Calculated properties

formula	symmetry	method	result
HfNbV2O8	P2	CHGNet 0.3.0 (machine-learned potential)	unit-cell volume 154.2 Å³; number of formula units Z 1
Cr$_5$B	Cmcm	r2SCAN	unit-cell volume 270.7 Å³; number of formula units Z 4
Cu$_2$CdGeSe$_2$Te$_2$	Fmm2	HSE06	unit cell volume 834.6 Å³; number of formula units Z 4; volume per atom 26.08 Å³
Ba$_2$MgSe$_2$F$_2$	P-4m2	MS0	volume of the conventional unit cell (Z = 1) 173.2 Å³
KSe$_8$	I-4m2	MS-B86bl	volume of the conventional unit cell (Z = 2) 775.4 Å³
Ag$_4$Cu	C2/m	r2SCAN	unit cell volume (Z = 4) 322.5 Å³
hexagonal LiIO$_3$	-	LDA	unit cell volume (10 atoms) 120.8 Å³; volume per atom 12.08 Å³
BaZrSe2S	Pnma	r2SCAN+rVV10	unit cell volume (Z = 4) 524.0 Å³
In$_2$AsP	Cm	r2SCAN+D3(BJ)	unit cell volume 427.4 Å³; number of formula units Z 4
GaAl$_5$As$_5$P	Pmm2	LDA	unit cell volume (12 atoms) 262.8 Å³
Ga$_3$NPAs	P3m1	PBEsol	unit cell volume 107.4 Å³; number of atoms in the cell 6
Na7Cu4P4	Pm	r2SCAN	unit-cell volume 306.4 Å³; number of atoms in the cell 15
Al8Mo11ReN24	Amm2	r2SCAN	unit-cell volume 850.1 Å³; number of formula units Z 2
TiSnO$_4$	Cmmm	PBEsol	conventional cell volume (12 atoms) 135.1 Å³; volume per atom 11.26 Å³
GaNbO4	I-4	MACE-MPA-0+D3(BJ) (machine-learned potential)	unit-cell volume 270.8 Å³; number of atoms in the cell 12
HfSn$_3$O$_8$	Immm	PBE	volume of the conventional unit cell (48 atoms) 607.6 Å³; volume per atom 12.66 Å³